EuAu3(CN)6·3H2O (P6_3/mcm, no. 193) by r²SCAN+rVV10 → compression modulus 41 GPa
Y2InGe2 (P4/mbm) by r²SCAN → Drude plasma energy ħΩ_p 3.69 eV, vF,rms 5.25 ×10⁵ m/s, ρ·λ 19.8 ×10⁻¹⁶ Ω m², minimum plasma frequency 3.52 eV, max. plasma freq. 4.01 eV, best-axis ρλ 16.1 ×10⁻¹⁶ Ω m²
TaZrHf2S8 (C2/m, no. 12), free-standing 2D crystal, 2 ML by rVV10 → energy of cleavage 0.42 J/m^2
ThPSe (P4/nmm) by r²SCAN + SOC (remark: The undoped crystal's own electrons and holes change the coefficient by 10 μV/K or more up to 10²¹ per cm³ at 300 K, up to 10²¹ at 600 K and up to 10²¹ at 900 K, and the second set's often at heavier doping and lower temperature too. Those values hang on the overlap, and on giving electrons and holes the same relaxation time. r2SCAN can close a real gap) → undoped thermopower S at 600 K with relaxation time inversely proportional to the DOS 7 uV/K, undoped thermopower S at 900 K with relaxation time inversely proportional to the DOS 14 uV/K
GaW3C2 (P6_3/mmc, no. 194) by OFR2 → theoretical band-gap energy 0.00 eV
Ni7W (I4/mmm, no. 139) by r²SCAN (remark: doubtful: it includes the strain energy of another functional's geometry) → heat of formation 0.03 eV atom⁻¹
an amorphous solid of 65.0% TeO2, 15.0% Li2O, 20.0% ZnO by moles by r²SCAN+rVV10 (remark: a learned potential made the glass; this method failed its lab check; its conductivities tend to be low) → κAF at 300 K 0.498 W m⁻¹ K⁻¹, heat diffusivity at 300 K 0.228 mm²/s
BiLuCl6 (C2, no. 5) by r²SCAN+rVV10 shifted to the HSE06 gap → refractive index at 589 nm normal to the ab plane 1.93, refractive index at 589 nm for light polarized along a 1.99, refractive index along the b axis at 589 nm 2.00
CrCoCuO4 (P4_122, no. 91) by HSE → theoretical band-gap energy 1.22 eV
ZrHfO4 (Pc, no. 7), O-F pair (O_i–F_O), ordered mixed crystal by HSE (remark: F_O–O_i(-1) has rearranged away from the named sites) → net spin moment at charge -1 0 Bohr magnetons
Mg3BiSb (P21/m), 121Sb Mössbauer spectrum by r²SCAN+rVV10 → Sb isomer shift δ (vs. InSb) 1.47 mm/s, quadrupolar coupling constant at the Sb nucleus -1.78 mm/s, electric field gradient (EFG) Vzz at antimony nuclei 4.06 ×10²¹ V/m², electric field gradient asymmetry η at the antimony nucleus 0.76
Tl2KF7 (Cmmm, no. 65) by r²SCAN → cell volume per atom 16.5 Å³ per atom
ZnN2H6Cl (C2/c, no. 15) by r²SCAN+rVV10 → ε2^inter(3 eV) 0.12, ε2^inter(5 eV) 1.1
CaCo2GeC (Cmcm) by r²SCAN → C44 62.1 GPa, C55 98.5 GPa, C66 72.1 GPa
Rh2TaTi (P4/mmm, no. 123) by r²SCAN → heat of formation -0.67 eV atom⁻¹
Na2SrMgBi2 (Pmc21) by r²SCAN+rVV10 → compression modulus 29 GPa
Ni2YbSi2 (I4/mmm, no. 139) by r²SCAN+SOC → DOS near EF (about ±0.2 eV) 2.337 states/eV per atom
AuNa5P2 (P6_3/mmc, no. 194) by r²SCAN → energy above hull (E_hull) 0.0 meV per atom, crystal binding energy relative to isolated atoms 2.47 eV atom⁻¹, volumetric mass density 3.33 g/cm^3, ΔEf with SOC -0.530 eV atom⁻¹
C15H17NO3 (P21) by r²SCAN+rVV10 → cell volume per atom 8.4 Å³ per atom
C8H14CaCl2N6O4 (P-1, no. 2) by r²SCAN+rVV10 → electric field gradient (EFG) Vzz at calcium nuclei 1.58 ×10²¹ V/m², electric field gradient asymmetry η at the calcium nucleus 0.29, Ca NQCC (absolute value) 1.56 MHz, maximum calcium nuclear quadrupole resonance (NQR) frequency 0.331 MHz
Rh3MgGe7 (R-3c, no. 167) by r²SCAN → heat of formation -0.28 eV atom⁻¹
Ir5NiSc6 (Cmmm, no. 65) by r²SCAN (remark: metallic, and in good metals electrons carry most of the heat) → ratio of bulk modulus to shear modulus 2.50, longitudinal sound velocity 4.86 km/s, transverse elastic wave velocity vt 2.48 km/s, average sound velocity 2.78 km/s, characteristic Debye temperature Θ 326 K, minimum lattice contribution to the thermal conductivity 0.85 W m⁻¹ K⁻¹
β-CrPO4 by r²SCAN+U → Weiss temperature -33 K
(0 0 1) AuSbTe surface (C2/c, no. 15), terminated by Te over Au by r²SCAN+rVV10 → occupied surface-state level above the bulk VBM 0.15 eV, mean tensile surface stress (τ11 + τ22)/2 0.7 N/m
Sr3Ga2P4 (C2/c), Ga vacancy by r²SCAN with HSE06 band edges → (3+/+) charge transition level above the VBM 0.20 eV, (3+/+) charge transition level below the CBM 1.57 eV, (+/3-) charge transition level above the VBM 0.78 eV, (+/3-) charge transition level below the CBM 1.00 eV
AlN, N-B pair (N_i–B_Al) by HSE (remark: the host may rearrange around B_Al–N_i(-3); B_Al–N_i(-3) may not be converged; shallow levels aren't counted) → lowest stable charge state -3 e
ZnZr3C2 (P6_3/mmc, no. 194) by r²SCAN → cell volume per atom 15.8 Å³ per atom
TlLi5O4 (P4_2/nmc, no. 137), Li monovacancy, Wyckoff 4d, x = 0.25, y = 0.25, z = 0.15, most favourable chemical potentials for this defect by r²SCAN with HSE06 band edges (remark: further charges may be stable) → formation energy at the VBM for charge state +2 0.67 eV, formation energy at the VBM for charge state +1 1.21 eV, formation energy at the VBM for charge state 0 1.63 eV, formation energy at the VBM for charge state -1 2.74 eV
BiGe2O6 (P-31m, no. 162) by r²SCAN+rVV10 → net transport spin polarization along the majority-spin direction 0.00 %, vF (rms) 4.11 10⁵ m/s, smallest principal value of the plasma frequency tensor 2.65 eV, resistivity × mean free path (ρλ) 24.1 10⁻¹⁶ Ω m², (ρλ)_min (best transport axis) 18.7 10⁻¹⁶ Ω m², resistivity–mean free path product along the least favorable axis 28.2 10⁻¹⁶ Ω m²
Co2KRbBr8 (P1, no. 1) by r²SCAN+U+rVV10 → cell volume per atom 33.4 Å³ per atom
TiGe2(010)/MoSi2(110) interface by r²SCAN+rVV10 → work of separation (WoS) 2.59 J/m^2, shortest nearest-neighbour distance across the interface 2.40 Å, work function of TiGe2 minus that of MoSi2 0.45 eV
Hf3PaLi4S8 (R-3m, no. 166) by r²SCAN → absolute local spin moment on Pa including SOC 0.64 Bohr magnetons